Computed values

Cl₄IRb₅ (P4/mmm, No. 123); PBE; volume of the unit cell 396.9 Å³; number of formula units Z 1; volume per atom 39.69 Å³
GeMo₂Si₃ (Amm2, No. 38); PBE; volume of the unit cell 168.9 Å³; number of formula units Z 2
CsCl-type mercuric telluride; r²SCAN+rVV10; volume of the unit cell 53.06 Å³; number of atoms in the cell 2; volume per atom 26.53 Å³
GeMg₄₀N₃₂Zn₇ (Imm2, No. 44); r2SCAN; volume of the unit cell 1958 Å³; number of atoms in the cell 160
magnetite (ferrosoferric oxide) (Fd-3m, No. 227); r²SCAN+D4; volume of the unit cell (Z = 8) 590.8 Å³; volume per atom 10.55 Å³
tellurium (P2₁2₁2₁, No. 19); rev-vdW-DF2; volume of the unit cell 538.1 Å³; number of atoms in the cell 16
lead polonide (Fm-3m, No. 225); HSE06; volume of the unit cell (Z = 4) 293.3 Å³
cesium metaborate (Cmc2₁, No. 36); r2SCAN; volume of the unit cell 295.8 Å³; number of formula units Z 4; volume per atom 18.49 Å³
Ba₂S₃Sr (P-3m1, No. 164); HSE06; volume of the unit cell (6 atoms) 186.1 Å³; volume per atom 31.02 Å³
AuMn₃Zr₂ (P6₃/mmc, No. 194); r2SCAN; volume of the unit cell (Z = 2) 211.1 Å³; volume per atom 17.59 Å³
Ta4MoWCo2 (P4/mmm); CHGNet 0.3.0 (machine-learned potential); volume of the unit cell 127.6 Å³; number of formula units Z 1
CdZn2S3 (P31m); Stillinger-Weber (force field); volume of the unit cell (12 atoms) 256.6 Å³
Br₂Cl₂Rb₂Zn (I4/mmm, No. 139); PBEsol; volume of the unit cell (14 atoms) 411.4 Å³
Pb4Ti3TeO13 (R3m); r2SCAN; volume of the unit cell (hexagonal axes, Z = 3) 834.1 Å³; volume per atom 13.24 Å³
InLa₂ (P6₃/mmc, No. 194); r2SCAN; volume of the unit cell (6 atoms) 197.1 Å³
Au₃V₄ (P6/mmm, No. 191); PET-OMat-S (machine-learned potential); volume of the unit cell 114.3 Å³; number of formula units Z 1
4H-germanium; SevenNet-0 (machine-learned potential); volume of the unit cell (8 atoms) 190.4 Å³; volume per atom 23.80 Å³
LiPSr (P-6m2, No. 187); PBEsol; volume of the unit cell 65.40 Å³; number of atoms in the cell 3; volume per atom 21.80 Å³
I3BrCl4 (Pm); PET-OMat-S+D3(BJ) (machine-learned potential); volume of the unit cell 283.3 Å³; number of atoms in the cell 8; volume per atom 35.41 Å³
ScBi2FeO6 (R3); SevenNet-l3i5 (machine-learned potential); volume of the unit cell (hexagonal axes, Z = 3) 403.4 Å³
austenite (iron); PBE (remark: not the ground state); volume of the unit cell 42.13 Å³; number of atoms in the cell 4
F₇NaSb₂ (C2, No. 5); r2SCAN; volume of the unit cell (Z = 2) 323.4 Å³
As₂HNa₅ (R3m, No. 160); r2SCAN; volume of the unit cell (hexagonal axes, 24 atoms) 534.0 Å³
AsCCo₂Cr₄ (P-3m1, No. 164); PBEsol; volume of the unit cell (8 atoms) 86.63 Å³